Compound & Symmetry & Theory & Result \\
\hline
NbWIrO9 & P3m1 & DFT (PBEsol) & unit cell volume 165.7 Å³; number of formula units Z 1 \\
K2Ag3I5 & P3m1 & r²SCAN+rVV10 & volume of the unit cell 379.3 Å³; number of atoms in the cell 10 \\
HfF2Cl2 & Cmmm & PBE+D3(BJ) & volume of the unit cell 263.4 Å³; number of atoms in the cell 10; volume per atom 26.34 Å³ \\
K2AgBiSb2 & P-4m2 & RPBE & conventional cell volume 221.0 Å³; number of atoms in the cell 6 \\
BaSr3Hf2O7S & Cmmm & DFT (r2SCAN) & cell volume V (56 atoms) 934.1 Å³ \\
UHg2 & P6/mmm & DFT (r2SCAN) & volume of the unit cell 69.60 Å³; number of formula units Z 1; volume per atom 23.20 Å³ \\
In2Ge2ScGaTe6 & C2 & PET-MAD-S 1.6 (machine-learned potential) & volume of the conventional unit cell 687.3 Å³; number of atoms in the cell 24 \\
Nd2O2Se & P-3m1 & PET-OMat-S+D3(BJ) (machine-learned potential) & cell volume 96.36 Å³; number of formula units Z 1 \\
Au2ZnCl4 & I-42m & PET-OMat-S (machine-learned potential) & unit cell volume (Z = 2) 404.2 Å³; volume per atom 28.87 Å³ \\
Fe6NiRh & P4/mmm & DFT (r2SCAN) & cell volume V 96.80 Å³; number of formula units Z 1 \\
Ba3Sr3As2PBr3 & Cm & DFT (r2SCAN) & unit cell volume (Z = 2) 854.7 Å³; volume per atom 35.61 Å³ \\
Na2PtSe2 & Cmc21 & DFT (r2SCAN) & unit cell volume 450.8 Å³; number of formula units Z 4 \\
PbSrSn2O6 & Fm-3m & DFT (PBE) & unit cell volume (Z = 4) 557.5 Å³ \\
BeSiP2 & I-42d & DFT (r2SCAN) & unit cell volume (16 atoms) 267.0 Å³; volume per atom 16.69 Å³ \\
Ba2Mg3O5 & Immm & SevenNet-0 (machine-learned potential) & conventional cell volume (Z = 2) 295.5 Å³ \\
Li5VP2O9 & I4/mcm & MACE-MPA-0 (machine-learned potential) & unit-cell volume 706.0 Å³; number of formula units Z 4 \\
Al5InGa2Te4Se4 & Pm & HSE06+D3 & unit-cell volume 461.1 Å³; number of atoms in the cell 16; volume per atom 28.82 Å³ \\
SrIr3B2 & P6/mmm & DFT (PBEsol) & unit-cell volume 80.96 Å³; number of formula units Z 1 \\
Ca4Au3Bi & R-3m & PET-OMat-S (machine-learned potential) & conventional cell volume (hexagonal axes) 624.6 Å³; number of formula units Z 3 \\
Hf6RuSb2 & P-62m & DFT (r2SCAN) & volume of the conventional unit cell (Z = 1) 188.8 Å³ \\
V2Pd8Cu & C2/m & DFT (r2SCAN) & unit-cell volume 317.2 Å³; number of atoms in the cell 22; volume per atom 14.42 Å³ \\
Rb2NaSbF6 & Fm-3m & DFT (r2SCAN) & conventional cell volume 700.4 Å³; number of formula units Z 4; volume per atom 17.51 Å³ \\
LuNi & Cmcm & DFT (r2SCAN) & unit-cell volume 147.4 Å³; number of formula units Z 4; volume per atom 18.42 Å³ \\
Ca4Au2AsP & P2/m & PET-MAD-S 1.6+D3(BJ) (machine-learned potential) & unit cell volume (8 atoms) 212.2 Å³; volume per atom 26.53 Å³ \\